Formula, Symmetry, Functional, Remark, Result
SnSiP₃, Pnma, HSE06 + SOC, -, "undoped Seebeck coefficient (c, 300 K) -4 μV/K; undoped Seebeck coefficient (c, 600 K) -9 μV/K; undoped Seebeck coefficient (c, 900 K) -14 μV/K"
PdS₂, C2/m, r²SCAN + SOC, "The undoped crystal's own electrons and holes change the coefficient by 10 μV/K or more up to 10¹⁹ per cm³ at 300 K, up to 10²⁰ at 600 K and up to 10²⁰ at 900 K, and the second set's often at heavier doping and lower temperature too. Those values, of which some even have their sign reversed, hang on the gap, and on giving electrons and holes the same relaxation time. r2SCAN usually makes a gap too narrow. HSE06 gives these bands a gap of 0.84 eV", "undoped Seebeck coefficient (best conducting, 300 K) -194 μV/K; undoped Seebeck coefficient (best conducting, 600 K) -124 μV/K; undoped Seebeck coefficient (best conducting, 900 K) -97 μV/K; undoped Seebeck coefficient (second, 300 K) -205 μV/K; undoped Seebeck coefficient (second, 600 K) -189 μV/K; undoped Seebeck coefficient (second, 900 K) -185 μV/K"
cubic perovskite BaSnO₃, -, r²SCAN + SOC, -, undoped Seebeck coefficient (900 K) -684 μV/K
Hg₃TeSe₂, Cc, HSE06 + SOC, -, "undoped Seebeck coefficient (third, 300 K) -76 μV/K; undoped Seebeck coefficient (third, 600 K) -67 μV/K; undoped Seebeck coefficient (third, 900 K) -61 μV/K"
Ca₃SnTe₄, P4/mmm, HSE06 + SOC, -, undoped Seebeck coefficient (600 K) 88 μV/K; undoped Seebeck coefficient (900 K) 38 μV/K
PtSnTe, Pca2₁, r²SCAN + SOC, "The undoped crystal's own electrons and holes change the coefficient by 10 μV/K or more up to 10¹⁹ per cm³ at 300 K, up to 10²⁰ at 600 K and up to 10²⁰ at 900 K, and the second set's often at heavier doping and lower temperature too. Those values hang on the gap, and on giving electrons and holes the same relaxation time. r2SCAN usually makes a gap too narrow. HSE06 gives these bands a gap of 0.17 eV", "undoped Seebeck coefficient (a, 300 K) 27 μV/K; undoped Seebeck coefficient (a, 600 K) 22 μV/K; undoped Seebeck coefficient (a, 900 K) 9 μV/K; undoped Seebeck coefficient (b, 300 K) 247 μV/K; undoped Seebeck coefficient (b, 600 K) 194 μV/K; undoped Seebeck coefficient (b, 900 K) 121 μV/K"
Te₃Se₄, C2/m, r²SCAN + SOC, "The undoped crystal's own electrons and holes change the coefficient by 10 μV/K or more up to 10²¹ per cm³ at 300 K, up to 10²¹ at 600 K and up to 10²¹ at 900 K, and the second set's often at heavier doping and lower temperature too. Those values, of which some even have their sign reversed, hang on the overlap, and on giving electrons and holes the same relaxation time. r2SCAN can close a real gap. HSE06 gives these bands no gap", "undoped Seebeck coefficient (best conducting, 300 K) -1 μV/K; undoped Seebeck coefficient (best conducting, 600 K) 1 μV/K; undoped Seebeck coefficient (best conducting, 900 K) 4 μV/K; undoped Seebeck coefficient (second, 300 K) 6 μV/K; undoped Seebeck coefficient (second, 600 K) 16 μV/K; undoped Seebeck coefficient (second, 900 K) 30 μV/K"
Ge₅Te₄Se, I4/mmm, r²SCAN + SOC, "The undoped crystal's own electrons and holes change the coefficient by 10 μV/K or more up to 10¹⁸ per cm³ at 300 K, up to 10¹⁹ at 600 K and up to 10²⁰ at 900 K, and the second set's often at heavier doping and lower temperature too. Those values hang on the gap, and on giving electrons and holes the same relaxation time. r2SCAN usually makes a gap too narrow. HSE06 gives these bands a gap of 0.25 eV", undoped Seebeck coefficient (600 K) 100 μV/K
NbRhGe, Pnma, HSE06 + SOC, -, "undoped Seebeck coefficient (c, 300 K) 17 μV/K; undoped Seebeck coefficient (c, 600 K) 19 μV/K; undoped Seebeck coefficient (c, 900 K) 17 μV/K"
Cs2SnAs2, Ibam, r²SCAN + SOC, "The undoped crystal's own electrons and holes change the coefficient by 10 μV/K or more up to 10¹⁸ per cm³ at 900 K, and the second set's often at heavier doping and lower temperature too. Those values hang on the gap, and on giving electrons and holes the same relaxation time. r2SCAN usually makes a gap too narrow. HSE06 gives these bands a gap of 1.68 eV", undoped Seebeck coefficient (900 K) -279 μV/K
wurtz-stannite AgCd₂GaSe₄, -, HSE06 + SOC, -, undoped Seebeck coefficient (900 K) -654 μV/K
Ag4TeO5, I4/m, r²SCAN + SOC, "The undoped crystal's own electrons and holes change the coefficient by 10 μV/K or more up to 10¹⁹ per cm³ at 300 K, up to 10²¹ at 600 K and up to 10²¹ at 900 K, and the second set's often at heavier doping and lower temperature too. Those values, of which some even have their sign reversed, hang on the gap, and on giving electrons and holes the same relaxation time. r2SCAN usually makes a gap too narrow. HSE06 gives these bands a gap of 0.86 eV", "undoped Seebeck coefficient (a, 300 K) -179 μV/K; undoped Seebeck coefficient (a, 600 K) -126 μV/K; undoped Seebeck coefficient (a, 900 K) -119 μV/K; undoped Seebeck coefficient (c, 300 K) -167 μV/K; undoped Seebeck coefficient (c, 600 K) -116 μV/K; undoped Seebeck coefficient (c, 900 K) -100 μV/K"
Dy₂CdGe₂, P4/mbm, HSE06, -, undoped Seebeck coefficient (300 K) 0 μV/K; undoped Seebeck coefficient (600 K) 1 μV/K; undoped Seebeck coefficient (900 K) 4 μV/K
AgMg2InSe4, Cm, HSE06 + SOC, -, "undoped Seebeck coefficient (best conducting, 600 K) -267 μV/K; undoped Seebeck coefficient (best conducting, 900 K) -170 μV/K; undoped Seebeck coefficient (second, 600 K) -882 μV/K; undoped Seebeck coefficient (second, 900 K) -625 μV/K; undoped Seebeck coefficient (third, 600 K) -1004 μV/K; undoped Seebeck coefficient (third, 900 K) -685 μV/K"
SrAlGeF, P4/nmm, r²SCAN + SOC, "The undoped crystal's own electrons and holes change the coefficient by 10 μV/K or more up to 10²⁰ per cm³ at 300 K, up to 10²⁰ at 600 K and up to 10²¹ at 900 K, and the second set's often at heavier doping and lower temperature too. Those values hang on the overlap, and on giving electrons and holes the same relaxation time. r2SCAN can close a real gap. HSE06 gives these bands no gap", "undoped Seebeck coefficient (a, 300 K) 43 μV/K; undoped Seebeck coefficient (a, 600 K) 53 μV/K; undoped Seebeck coefficient (a, 900 K) 46 μV/K"
BeP2, P21/c, r²SCAN + SOC, -, undoped Seebeck coefficient (600 K) 44 μV/K